formula; symmetry; theory; compression modulus [GPa]; measured
tetragonal Ag₂PtRhZn₄; P4/mmm, #123; r²SCAN+rVV10; 143; -
parascandolaite (potassium magnesium trifluoride); -; DFT (PBEsol); 75; bulk modulus = 75 GPa (cubic perovskite, adiabatic)
tetragonal AlGe₂Sc₂; P4/mbm, #127; r2SCAN meta-GGA; 99; -
α-beryllium sulphate; -; DFT (PBEsol); 32; -